## Ca₂LaTaO₆ (C2/m, monoclinic)
HSE06+BSE results
remark: doubtful
binding energy of the lowest direct exciton: 0.590 eV
refractive index at 589 nm with excitons: 2.173

## ZnSc2SnN4 (I-4), on the lattice of ZnAl2SnN4
HSE06+BSE results
binding energy of the lowest direct exciton: 0.299 eV
refractive index at 589 nm with excitons: 2.552

## Cs₃SbF₆ (R3, rhombohedral)
HSE06+BSE results
binding energy of the lowest direct exciton: 1.696 eV
energy of the lowest bright exciton: 4.259 eV
refractive index at 589 nm with excitons: 1.668

## SrZnF4 (I41/a), +1.5% biaxial strain in the (100) plane
HSE06+BSE results
binding energy of the lowest direct exciton: 1.670 eV
energy of the lowest bright exciton: 5.886 eV
onset of strong absorption (10 per μm): 5.748 eV
reflectance at 589 nm: 4.200 %
refractive index at 589 nm: 1.516
observed: unstrained SrZnF4 (I41/a): refractive index 1.455 (at 589 nm)

## C5H11NO5 (Cc), at 6 GPa
HSE06+BSE results
binding energy of the lowest direct exciton: 3.402 eV
energy of the lowest bright exciton: 5.651 eV
refractive index at 589 nm with excitons: 1.722

## Rb2MgH4 (I4/mmm)
G0W0+BSE results
binding energy of the lowest direct exciton: 0.746 eV
energy of the lowest bright exciton: 5.357 eV
refractive index at 589 nm with excitons: 1.815

## C₂H₇N₃O₂ (P1̄, triclinic)
HSE06+BSE results
binding energy of the lowest direct exciton: 3.261 eV
energy of the lowest bright exciton: 4.340 eV

## C₄H₅BrN₂O (P1̄, triclinic), -3% (001) biaxial strain, out-of-plane dimension fixed
HSE06+BSE results
binding energy of the lowest direct exciton: 1.470 eV
energy of the lowest bright exciton: 3.915 eV
refractive index at 589 nm with excitons: 1.859

## AlHfTaO₆ (P4₂nm, tetragonal)
G0W0+BSE results
binding energy of the lowest direct exciton: 0.667 eV
refractive index at 589 nm with excitons: 2.114

## LuOCl (C2/m, monoclinic)
HSE06+BSE results
remark: doubtful
binding energy of the lowest direct exciton: 0.963 eV
refractive index at 589 nm with excitons: 2.020

## Na₂AlF₅ (C2/m, monoclinic)
HSE06+BSE results
binding energy of the lowest direct exciton: 1.935 eV
energy of the lowest bright exciton: 7.211 eV
refractive index at 589 nm with excitons: 1.377

## Rb₂MgCdF₆ (Fm3̄m, cubic)
HSE06+BSE results
binding energy of the lowest direct exciton: 1.653 eV
refractive index at 589 nm with excitons: 1.556

## Cs3SbO4 (Imm2), on the lattice of Cs3BiO4
HSE06+BSE results
binding energy of the lowest direct exciton: 1.674 eV
energy of the lowest bright exciton: 3.197 eV

## Hf₂TiO₆(001) surface (P4₂/mnm, tetragonal), 4.7 Å thin film
HSE06+BSE results
binding energy of the lowest direct exciton: 1.320 eV
energy of the lowest bright exciton: 2.503 eV

## alpha-PbO2-type TiO₂
HSE06+BSE results
binding energy of the lowest direct exciton: 0.340 eV
energy of the lowest bright exciton: 3.854 eV
refractive index at 589 nm with excitons: 2.759
observed: TiO2 (phase not stated): refractive index 2.9 (at 488 nm, 298 K); TiO2 (rutile, P42/mnm): exciton binding energy 6 meV

## CaZrP₂O₈ (C2/m, monoclinic)
HSE06+BSE results
binding energy of the lowest direct exciton: 1.024 eV
energy of the lowest bright exciton: 4.649 eV
refractive index at 589 nm with excitons: 1.834